First-principles data

At the DFT-r2SCAN level, MnLaGe$_3$ [P6$_3$/mmc, no. 194] shows a unscreened plasma energy of free electrons of 3.63 eV, a least unscreened plasma energy over polarisations of 3.10 eV, a lowest plasmon of 15.70 eV, a sunlight absorbed by an opaque piece of 42 %, a daylight through a 10 nm film of 21 % and a width of hyperbolic range of 0.00 eV.